Calculated properties

[r2SCAN] Zn6S2TeSe3 [P1]: volume of the unit cell = 270.0 Å³, number of formula units Z = 1
[r2SCAN] AuSnSb [F-43m]: volume of the unit cell = 313.0 Å³, number of atoms in the cell = 12
[r2SCAN] Li₆TaTe₃SeI₃ [R3]: volume of the unit cell (hexagonal axes) = 1320 Å³, number of formula units Z = 3
[r2SCAN] SrCa₈Ag₆ [R-3]: volume of the unit cell (hexagonal axes, Z = 3) = 1369 Å³, volume per atom = 30.43 Å³
[r2SCAN+rVV10] YReNSeF₂ [P-1]: volume of the unit cell (48 atoms) = 823.7 Å³
[r2SCAN+rVV10] Mg₃PtGa₃Ge₂ [P-62m]: volume of the unit cell (9 atoms) = 156.9 Å³
[r2SCAN] Zr₂MoC [P-6m2]: volume of the unit cell (Z = 2) = 134.4 Å³, volume per atom = 16.80 Å³
[PBEsol] Ba₂RuTaO₆ [P4/mmm]: volume of the unit cell (Z = 1) = 131.8 Å³
[PET-MAD-S 1.6 (machine-learned potential)] Ba8ZnGa2 [C2/m]: volume of the unit cell (Z = 2) = 955.9 Å³, volume per atom = 43.45 Å³
[PBEsol] CoNiIn [P3m1]: volume of the unit cell = 79.65 Å³, number of atoms in the cell = 6
[r2SCAN+rVV10] K₃Cd₂ZnSb₃ [P-62m]: volume of the unit cell (18 atoms) = 587.3 Å³
[r2SCAN+rVV10] KCuHfSe₃ [Cmcm]: volume of the unit cell = 561.6 Å³, number of atoms in the cell = 24